Ti$_{6}$C$_{2}$O$_{2}$N (space group C2/m, #12) was studied in DFT-r2SCAN, where its permittivity at 633 nm (ε1) equals -4.8 and its permittivity at 633 nm (ε2) equals 16. Ag$_{2}$Ge$_{2}$Sb$_{2}$Se$_{5}$S (space group Pc, #7) was studied in DFT-r2SCAN, where its volume equals 25.3 Å³ per atom.